{"compound": "orthorhombic EuNiO3 perovskite", "method": "HSE", "computed band gap [eV]": 0.00}